We ran PET-MAD, harmonic, on a structure that the potential relaxed and DFT didn't on InGe3N5 [Pm] and found that its ratio of the lowest phonon gap's upper edge to its lower (1 if there is no gap) by a learned potential is 1.05, its zero-point energy by a learned potential is 81.0 meV per atom and its vibrational entropy at 298 K by a learned potential is 150.3 J/(mol K).